* monoclinic CoPt₅ (C2/m, no. 12): DFT (r2SCAN) worst-axis resistivity scaling figure of merit ρ0 × λ 9.78 ×10⁻¹⁶ Ω m², current spin polarisation P 6 %